{"formula": "GeSi3", "sg": "P-4m2", "case": "+1.2% biaxial strain in the (110) plane", "xc": "GFN1-xTB (tight binding)", "energy relative to the unstrained cell [meV/atom]": 2.484, "mean in-plane stress, positive in tension [GPa]": 1.444}
{"formula": "Mg2Si", "sg": "Fm-3m", "case": "-1.5% uniaxial strain along [001]", "xc": "r2SCAN+rVV10", "energy relative to the unstrained cell [meV/atom]": 1.843, "uniaxial stress, positive in tension [GPa]": -1.874}